DFT results

With DFT-LDA, we obtain for Rh3Pt (space group Pm-3m) (remark: doubtful: it includes the strain energy of another functional's geometry) a ΔE<sub>mix</sub> vs. Fm-3m Pt and Fm-3m Rh of -16.10 meV atom⁻¹.